formula  symmetry  functional  remark  result
Ba6As3O  Cmc21  r2SCAN+rVV10  -  magnetic moment per formula unit 0.88 μB
Cu1 Ni2 O8 P2  P2_1/c  r2SCAN+U  -  net moment 3.00 μB/formula unit
FeMoPSb  P3m1  PBEsol  another spin order may be lower  net magnetic moment 1.04 μB per formula unit
BaMg2IrGe  P4/mmm  r2SCAN  -  total magnetic moment per formula unit 0.48 μB
Ga1 Hf5 Sb3  P6_3/mcm  PBE  -  magnetic moment 0.00 μB per formula unit
C6 Sb2 Se5 Sr2  R-3m  r2SCAN+rVV10  -  net magnetic moment per formula unit 0.00 μB
Au2Sn3Sb  R-3  r2SCAN  -  magnetic moment per formula unit 0.00 μB
Ag1 Cs1  I4_1md  r2SCAN  -  net magnetic moment 0.00 μB/formula unit
Al1 Bi2 H2 Li1 Sr2  P-4m2  HSE06  -  net magnetic moment per formula unit 0.00 μB
Cr1 In1 Se3  Cmc2_1  r2SCAN+rVV10  other calculations of this phase find no net moment  total spin moment 3.0 μB/formula unit
Bi1 Br3  Pnnm  r2SCAN+D4  -  total magnetic moment 0.00 μB/formula unit
Mn1 S6 Ti2  C2/m  r2SCAN  the magnetic order is undecided  total spin moment 0.00 μB/formula unit
Mn1 O7 S2  C2  r2SCAN+rVV10  -  net magnetic moment per formula unit 0.00 μB
Co4 Pd1  I4/mmm  rev-vdW-DF2  another spin order may be lower  magnetic moment 6.90 μB per formula unit
Mo1 Te6 Ti2  C2/m  r2SCAN+rVV10  other calculations of this phase find no net moment  total spin moment 1.78 μB per formula unit
L12 Fe3Pd  Pm-3m  PBE  -  net magnetic moment 8.48 μB per formula unit
Cu1 Ga1 Li2  F-43m  r2SCAN  -  net moment 0.00 μB/formula unit
S8 Ta1  P1  r2SCAN+rVV10  -  total magnetic moment per formula unit 0.00 μB
YGa3O6  Pna21  r2SCAN  -  magnetic moment 0.00 μB/formula unit
pyrite-type PdAs2  -  r2SCAN+rVV10  -  net moment 0.00 μB per formula unit
Br6 Cs1 Mo1  R-3m  PBEsol  -  total spin moment 1.00 μB/formula unit
Cu5 Ni5 Sr2  Pmmm  r2SCAN  -  net moment 0.00 μB per formula unit
B1 N1 O4  P2_12_12_1  r2SCAN+rVV10  -  total spin moment 0.00 μB/formula unit
Al1 Mn3 Sc2  C2  r2SCAN  -  net magnetic moment 0.00 μB per formula unit
In1 Pb1 Pd3 Se2  R-3m  r2SCAN  -  magnetic moment 0.00 μB per formula unit
Bi1 I2 Mg1  R-3m  r2SCAN+rVV10  -  total spin moment 0.00 μB/formula unit
Ag2 Al1 Li1  Fm-3m  r2SCAN+rVV10  -  net moment 0.00 μB/formula unit
Ti3CrN4  Pm-3m  HSE06  -  net magnetic moment 2.65 μB/formula unit
Fe2Al5Ge5  Cmcm  PBE  -  net moment per formula unit 0.00 μB
Al1 Ga1 La2 O6  R-3  PBE0  -  net magnetic moment 0.00 μB per formula unit
Li7 O3  R-3  r2SCAN  -  total magnetic moment 0.00 μB/formula unit
LiMg5NiScO8  P4/mmm  r2SCAN+U  -  net magnetic moment 0.00 μB per formula unit